PBEsol+D3 gives RbMgP₃O₆ (space group R3) a volume of the conventional unit cell (hexagonal axes) of 507.5 Å³, a number of formula units Z of 3 and a volume per atom of 15.38 Å³.

PET-MAD-S 1.6 (machine-learned potential) gives LaLuNSeF (space group C2/m) a volume of the conventional unit cell (20 atoms) of 409.6 Å³ and a volume per atom of 20.48 Å³.

optB88-vdW gives Ba2PbWO6 (space group C2/m) a volume of the conventional unit cell of 330.4 Å³ and a number of formula units Z of 2.

DFT-LDA gives GeSi₅C₆ (space group P31m) a volume of the conventional unit cell of 123.6 Å³, a number of atoms in the cell of 12 and a volume per atom of 10.30 Å³.

HSE06 hybrid DFT gives LaScP₂O₂N₄ (space group C2/c) a volume of the conventional unit cell of 474.4 Å³ and a number of atoms in the cell of 40.

GGA-PBEsol predicts that Ru₈Si (ruthenium silicide) (space group C2/m) (remark: doubtful: it relaxed to a cell whose proportions differ from the given one's by over 8%) has a volume of the conventional unit cell (Z = 2) of 239.6 Å³.

HSE06 hybrid DFT gives Hf2TaN3 (space group Immm) a volume of the conventional unit cell of 134.3 Å³ and a number of formula units Z of 2.

AM05 predicts that intermetallic MgSc₃Ru₂ (space group P4/mmm) has a volume of the conventional unit cell (Z = 1) of 110.7 Å³.

GGA-PBEsol gives Mg₂TiSiO₆ (space group R3) a volume of the conventional unit cell (hexagonal axes) of 278.7 Å³ and a number of formula units Z of 3.

PET-MAD-S 1.6 (machine-learned potential) gives intermetallic Ca₃Cd₄ (space group Immm) a volume of the conventional unit cell (14 atoms) of 390.2 Å³.

DFT-LDA gives SnGe₂Se₆ (space group C2/m) a volume of the conventional unit cell (18 atoms) of 402.8 Å³ and a volume per atom of 22.38 Å³.

PBE+D3(BJ) predicts that ordered PtSSe₀.₇₅Te₀.₂₅ (space group P3m1) has a volume of the conventional unit cell (12 atoms) of 233.1 Å³.

HSE06 hybrid DFT gives PdPtTeS (space group P42212) a volume of the conventional unit cell (Z = 12) of 1006 Å³.

GGA-PBEsol predicts that HfMo₂TiO₈ (hafnium molybdenum titanium oxide) (space group P2/m) has a volume of the conventional unit cell of 136.0 Å³ and a number of formula units Z of 1.

GGA-PBEsol gives CrAs (space group Pnma) a volume of the conventional unit cell (8 atoms) of 120.0 Å³.

PET-OMat-S (machine-learned potential) gives HgZn₅S₆ (mercury zinc sulfide) (space group P3m1) a volume of the conventional unit cell (Z = 1) of 254.7 Å³.